Q: What does r²SCAN+rVV10 give for C4H5CoN9 (P21/c)?
A: The elastic constant C46 is -9.7 GPa.